With DFT (r2SCAN), we obtain for AgSn4 in Ccce an atomic volume of 26 A^3/atom.

With DFT (r2SCAN), we obtain for ScCo6Al5 in Cmmm a volume dependence of the magnetic moment, ∂ln m/∂ln V of 5.16 and an inverse volume compressibility of 154 GPa.

With DFT (r2SCAN), we obtain for ordered Sc3Ga0.25Al0.75 in P4/mmm a scandium 3d density of states at the Fermi energy per eV per scandium atom of 0.81, a gallium 4s density of states at the Fermi energy per eV per gallium atom of 0.003, a gallium 4p density of states at the Fermi energy per eV per gallium atom of 0.16 and an aluminum 3p density of states at the Fermi energy per eV per aluminum atom of 0.17.

Calculations on CH3Cl in Cmc21 (at 3 GPa) with PET-OMat-S+D3(BJ) (machine-learned potential) yield a lowest ω_opt(Γ) (< 0 if imaginary) of 91.75 cm-1.

Calculations on La3YS4 in Cmmm with DFT (r2SCAN) yield an elastic stiffness C44 of 24.7 GPa, an elastic stiffness C55 of 90.2 GPa and an elastic stiffness C66 of 22.7 GPa.

With r2SCAN+U, we obtain for Fe2V3Sb(PO4)6 in P1 an electron band mass of 29.00 m0.

Calculations on Ac2ScMoO6 in P21/c with r2SCAN+U yield a minimum scandium–oxygen bond distance d_min of 2.10 Å, a minimum molybdenum–oxygen bond distance d_min of 2.13 Å and a minimum actinium–oxygen bond distance d_min of 2.51 Å.

With DFT (r2SCAN), we obtain for Ta4Pd5Sn5 in I-4 an atomic volume of 21 A^3/atom.

Calculations on Ca2PtCu3Al4 in P-4m2 with DFT (r2SCAN) yield an atomic volume of 18 A^3/atom.

Calculations on antimony oxysulfide in P4/nmm with r2SCAN+rVV10 yield a S 3p orbital occupancy per atom of 4.6 and a normalized first moment of the occupied S 3p projected density of states about the VBM of -3.50 eV.

With r2SCAN+rVV10, we obtain for C14H17N3O4S in P-1 a S-site Vzz of 21.7 ×10²¹ V/m², a S-site field-gradient asymmetry parameter of 0.46, a modulus of the sulfur nuclear quadrupole coupling e²Qq/h of 36.4 MHz and a highest NQR transition frequency for S of 18.8 MHz.

Calculations on ordered Rb0.5Li0.5NpSe2 in Cmcm with r2SCAN+rVV10 yield a Rb-site Vzz of 1.42 ×10²¹ V/m², a Rb-site field-gradient asymmetry parameter of 0.83, a modulus of the rubidium nuclear quadrupole coupling e²Qq/h of 4.57 MHz, a highest NQR transition frequency for Rb of 2.54 MHz, a Li-site Vzz of -0.058 ×10²¹ V/m² and a Li-site field-gradient asymmetry parameter of 0.26.